In2MoO4(TeO3)2 [P21/c], Te_{Mo} by HSE -> (2-/3-) level relative to the valence band maximum 2.95 eV, (2-/3-) level's depth below the conduction band minimum 0.97 eV